{"formula": "MgS", "sg": "#217", "xc": "HSEsol", "unit cell volume (Z = 8) [Å³]": 449.1}
{"formula": "Ta2VBi", "sg": "R-3m", "xc": "r2SCAN+rVV10", "conventional cell volume (hexagonal axes, 228 atoms) [Å³]": 4701}
{"formula": "CuCdAlTe3", "sg": "#8", "xc": "HSEsol", "unit cell volume [Å³]": 348.0, "number of formula units Z": 2, "volume per atom [Å³]": 29.00}
{"formula": "Fe4Ni7Ir", "sg": "P-1", "xc": "r2SCAN meta-GGA", "volume of the unit cell (12 atoms) [Å³]": 136.6, "volume per atom [Å³]": 11.38}
{"formula": "Mg4Au3Ga", "sg": "P4/mmm", "xc": "HSE06 hybrid DFT", "unit cell volume (Z = 1) [Å³]": 144.2, "volume per atom [Å³]": 18.02}
{"formula": "Rh7Si", "sg": "#225", "xc": "r2SCAN meta-GGA", "conventional cell volume (32 atoms) [Å³]": 433.1, "volume per atom [Å³]": 13.53}
{"formula": "Bi2TaSbO8", "sg": "#47", "xc": "GGA-PBE", "unit cell volume [Å³]": 175.6, "number of formula units Z": 1, "volume per atom [Å³]": 14.63}
{"formula": "TaNb4CrC3", "sg": "#8", "xc": "r2SCAN meta-GGA", "unit cell volume (18 atoms) [Å³]": 240.5, "volume per atom [Å³]": 13.36}
{"formula": "Rb2AgIrF6", "sg": "Fm-3m", "xc": "PET-OMAD-S (machine-learned potential)", "cell volume [Å³]": 662.3, "number of atoms in the cell": 40}
{"formula": "Cu6AlSn", "sg": "Pmm2", "xc": "PET-MAD-S 1.6 (machine-learned potential)", "unit cell volume (Z = 1) [Å³]": 104.3, "volume per atom [Å³]": 13.04}
{"formula": "HfMoV2O8", "sg": "#3", "xc": "GGA-PBEsol", "volume of the conventional unit cell (12 atoms) [Å³]": 142.9}
{"formula": "K6PdTe2", "sg": "#189", "xc": "r2SCAN+rVV10", "volume of the conventional unit cell (Z = 1) [Å³]": 339.6, "volume per atom [Å³]": 37.73}
{"formula": "K2Cr2GeS6", "sg": "#12", "xc": "r2SCAN meta-GGA", "conventional cell volume [Å³]": 482.5, "number of atoms in the cell": 22}
{"formula": "GaSe2", "sg": "P-1", "xc": "r2SCAN+rVV10", "unit cell volume (Z = 2) [Å³]": 153.8}
{"formula": "Al2PBi", "sg": "#156", "xc": "PET-OMat-S (machine-learned potential)", "cell volume [Å³]": 319.1, "number of atoms in the cell": 12}
{"formula": "Al7P2As3Sb2", "sg": "#8", "xc": "r2SCAN meta-GGA", "cell volume V (Z = 2) [Å³]": 668.4}